Computed values

When tetragonal Cs₂AuICl₆ (space group No. 139) is calculated with r2SCAN+rVV10, the formation energy relative to the convex hull is 72 meV atom⁻¹, the atomization energy per atom is 2.68 eV/atom, the ρ_calc is 4.11 g/cc and the formation energy with SOC is -1.208 eV/atom.